{"formula": "Ca2Ni4GaSi3", "sg": "P-4m2", "xc": "r2SCAN", "shear modulus [GPa]": 49.8, "tensile modulus [GPa]": 131, "Poisson's ratio σ": 0.31, "ρ_calc [g cm⁻³]": 5.10, "K [GPa]": 116, "universal anisotropic index": 0.58}
{"formula": "FeRh2Al3", "sg": "P4/mmm", "xc": "r2SCAN", "shear modulus [GPa]": 101, "tensile modulus [GPa]": 251, "Poisson's ratio σ": 0.24, "ρ_calc [g cm⁻³]": 7.31, "K [GPa]": 159, "universal anisotropic index": 0.49}
{"formula": "tungsten dioxide", "sg": "Fm-3m", "xc": "r2SCAN+U", "shear modulus [GPa]": 189, "tensile modulus [GPa]": 471, "Poisson's ratio σ": 0.24, "ρ_calc [g cm⁻³]": 11.8, "K [GPa]": 306, "universal anisotropic index": 0.23, "measured": "WO2 (δ, P21/c): density 10.82 g/cm³ (theoretical (X-ray) density)"}
{"formula": "Ag6GeO4(SO4)", "sg": "I41/amd", "xc": "r2SCAN", "shear modulus [GPa]": 21, "tensile modulus [GPa]": 59}
{"formula": "Ba4Te3Se", "sg": "Pmmm", "xc": "r2SCAN+rVV10", "shear modulus [GPa]": 19.7, "tensile modulus [GPa]": 49.5, "Poisson's ratio σ": 0.26, "ρ_calc [g cm⁻³]": 5.07, "K [GPa]": 34.1, "universal anisotropic index": 1.5}
{"formula": "AuSnP2", "sg": "C2/m", "xc": "r2SCAN", "shear modulus [GPa]": 40.4, "tensile modulus [GPa]": 102, "Poisson's ratio σ": 0.26, "ρ_calc [g cm⁻³]": 7.50, "K [GPa]": 64.1, "universal anisotropic index": 2.2}
{"formula": "TaCo3", "sg": "P63/mmc", "xc": "r2SCAN", "shear modulus [GPa]": 106, "tensile modulus [GPa]": 272}
{"formula": "Cs3OI", "sg": "P63/mmc", "xc": "r2SCAN", "shear modulus [GPa]": 5.3, "tensile modulus [GPa]": 13.4}
{"formula": "Mg(VO)2(PO4)2", "sg": "C2/m", "xc": "r2SCAN+U", "shear modulus [GPa]": 52.2, "tensile modulus [GPa]": 136, "Poisson's ratio σ": 0.30, "ρ_calc [g cm⁻³]": 3.30, "K [GPa]": 112, "universal anisotropic index": 2.0}
{"formula": "Li3NiMn3O8", "sg": "P-1", "xc": "r2SCAN+U", "shear modulus [GPa]": 70, "tensile modulus [GPa]": 174}
{"formula": "Gd4Mo4O11", "sg": "Pbam", "xc": "r2SCAN", "shear modulus [GPa]": 72, "tensile modulus [GPa]": 191}
{"formula": "Cu2InAlSe2S2", "sg": "P1", "xc": "r2SCAN+rVV10", "shear modulus [GPa]": 29, "tensile modulus [GPa]": 76}